DFT results

We ran DFT-r2SCAN on trigonal RhPdTeO$_6$ (P$\bar{3}$1c) and found that its shear modulus μ is 52.7 GPa, its Young modulus is 142 GPa, its ν is 0.35, its volumetric mass density is 7.06 g/cm^3 and its bulk modulus (K) is 145 GPa. When rhombohedral NbInO$_3$ (R$\bar{3}$) is calculated with DFT-r2SCAN, the volume per atom is 17.7 Å³/atom. When Ag2TiF7 (C2/c) is calculated with r²SCAN shifted to the HSE06 gap, the theoretical absorption onset relative to the band gap is 0.08 eV and the absorption threshold for vertical transitions at α = 10 μm⁻¹ is 1.02 eV. We ran r²SCAN+DMFT at 600 K with a fixed double counting, paramagnetic on VRu3Ge2 (P4/nmm) (double counting: fixed, bands: r2scan, kelvin: 600) and found that its energy gap from paramagnetic DMFT is 0.0 eV, its largest dynamically screened local magnetic moment along a single axis in the paramagnetic phase (DMFT) is 0.68 μ_B and its maximum instantaneous local moment along a single axis (DMFT) is 1.85 μ_B.